Computed values

Crystal	Symmetry	Functional	Result
hexagonal elpasolite Cs2NaAlF6	-	HSE	ion-clamped dielectric constant 2.13; real part of the refractive index 1.46; refractive index anisotropy (Δn) 0.007; reflectivity below the band gap 0.035; high-frequency polarizability α∞ 10.6 Å³ per formula unit
BaCu2(TeO3)2Cl2	P2_1	r²SCAN	elastic constant C44 41.1 GPa; elastic constant C55 17.0 GPa; elastic constant C66 17.1 GPa; elastic constant C15 1.9 GPa; elastic constant C25 -0.1 GPa; elastic constant C35 -1.2 GPa